PBEsol predicts that HgZn4Se4Te (Imm2) has a lowest zone-centre optic mode frequency (negative when imaginary) of 26.71 1/cm. HSE06 predicts that AuSn$_2$ (R-3m) (+2.25% shear strain between [11-20] and [0001]) has a lowest zone-centre optic mode frequency (negative when imaginary) of 99.02 1/cm. r²SCAN predicts that Zn$_2$SnGeP$_4$ (I-4) (+2.4% shear strain between [100] and [001]) has a lowest zone-centre optic mode frequency (negative when imaginary) of 92.99 1/cm, a mean electronic dielectric constant ε$_∞$ of 10.59 and a zero-frequency electronic refractive index (directional average) of 3.255. PET-OMat-S+D3(BJ) (machine-learned potential) predicts that PS2 (C2) has a lowest zone-centre optic mode frequency (negative when imaginary) of 43.27 1/cm. MACE-MPA-0+D3(BJ) (machine-learned potential) predicts that AgMn$_2$InTe$_4$ (I-42m) (+1.5% biaxial strain in the (001) plane) has a lowest zone-centre optic mode frequency (negative when imaginary) of 35.02 1/cm. PET-OMat-S+D3(BJ) (machine-learned potential) predicts that Ga$_3$Al$_3$TeSe$_2$S$_3$ (P31m) (+2% biaxial strain in the (0001) plane) has a lowest zone-centre optic mode frequency (negative when imaginary) of 70.11 1/cm. r²SCAN predicts that BaCuAlSi$_2$ (I-4m2) (+1.6% uniaxial strain along [001], other dimensions held) has a lowest zone-centre optic mode frequency (negative when imaginary) of 28.45 1/cm. PBEsol predicts that M-YTaO$_4$ (at 3 GPa) has a lowest zone-centre optic mode frequency (negative when imaginary) of 118.6 1/cm. PET-OMat-S (machine-learned potential) gives VNb$_5$N$_3$ (Cm) a lowest zone-centre optic mode frequency (negative when imaginary) of 133.9 1/cm. r²SCAN gives Zn$_2$GeSiSb$_4$ (I-4) a lowest zone-centre optic mode frequency (negative when imaginary) of 57.46 1/cm, an average κ$_L$ at 300 K of 17.19 W/m-K, a κ$_{lat}$ ⊥ c at 300 K of 17.19 W/m-K, a phonon thermal conductivity along the c-axis at 300 K of 17.19 W/m-K and an average lattice thermal conductivity of the isotopically pure crystal at 300 K of 17.64 W/m-K. MACE-MPA-0 (machine-learned potential) predicts that CdZn$_4$S$_4$Te (R3m) has a lowest zone-centre optic mode frequency (negative when imaginary) of 30.55 1/cm. rVV10 gives CH$_5$NO$_2$ (Pc) a lowest zone-centre optic mode frequency (negative when imaginary) of 58.66 1/cm. PET-OMat-S+D3(BJ) (machine-learned potential) gives δ-GaSe (P63mc) (+2% uniaxial strain along [1-100]) a lowest zone-centre optic mode frequency (negative when imaginary) of 12.20 1/cm. PBEsol gives Li$_4$OBr$_2$ (I4/mmm) (+2.25% uniaxial strain along [110], other dimensions held) a lowest zone-centre optic mode frequency (negative when imaginary) of 80.46 1/cm. PBEsol gives Sn2Si3Ge5 (R3m) a lowest zone-centre optic mode frequency (negative when imaginary) of 36.68 1/cm, an average κ$_L$ at 300 K of 21.97 W/m-K, a κ$_{lat}$ ⊥ c at 300 K of 26.31 W/m-K, a phonon thermal conductivity along the c-axis at 300 K of 13.27 W/m-K and an average lattice thermal conductivity of the isotopically pure crystal at 300 K of 24.86 W/m-K. r²SCAN gives SnSi$_6$C (P3m1) a lowest zone-centre optic mode frequency (negative when imaginary) of 54.10 1/cm. r²SCAN predicts that SrO (P4$_2$/mnm) has a lowest zone-centre optic mode frequency (negative when imaginary) of 46.32 1/cm. PBEsol gives La$_3$NOS$_2$ (C2/m) (+2.25% shear strain between [100] and [010]) a lowest zone-centre optic mode frequency (negative when imaginary) of 62.52 1/cm, a mean electronic dielectric constant ε$_∞$ of 6.355 and a zero-frequency electronic refractive index (directional average) of 2.521. PBEsol predicts that CuAu$_2$NiIn (P3m1) (on the lattice of CuAu2AgIn) has a lowest zone-centre optic mode frequency (negative when imaginary) of 45.92 1/cm. MACE-MPA-0 (machine-learned potential) predicts that LaAu$_2$Sn$_2$ (I4/mmm) has a lowest zone-centre optic mode frequency (negative when imaginary) of -43.21 1/cm. PBEsol predicts that SrAgBi (P6$_3$mc) has a lowest zone-centre optic mode frequency (negative when imaginary) of 50.29 1/cm. r²SCAN predicts that Zn$_3$SnS$_2$Se$_2$ (Cmmm) has a lowest zone-centre optic mode frequency (negative when imaginary) of -102.4 1/cm. PBEsol predicts that TiMo$_3$Ga$_2$C$_2$ (P3m1) has a lowest zone-centre optic mode frequency (negative when imaginary) of 86.02 1/cm. HSE06 gives inverse perovskite Sc$_3$InN (-3.6% uniaxial strain along [110]) a lowest zone-centre optic mode frequency (negative when imaginary) of 152.5 1/cm.